Calculated properties

Crystal & Space group & Theory & Result \\
\hline
Sr3AuPO2 & P3m1 & PET-OMat, harmonic, at constant volume, on a structure that the potential relaxed and DFT didn't & MLIP harmonic C$_{V}$(298 K) 161.0 J/(mol K) \\
Sc$_{6}$Ir$_{5}$Pd & Cmmm, no. 65 & r2SCAN & hull distance 4 meV/atom; cohesive energy of the solid 6.41 eV/atom; electronic density of states at the Fermi level N(E$_{F}$) 0.33 per eV per atom; unrenormalised electronic heat capacity coefficient 9.2 mJ/(mol K²); ρ$_{calc}$ 11.04 g/cm³; DFT+SOC formation energy -1.070 eV/atom \\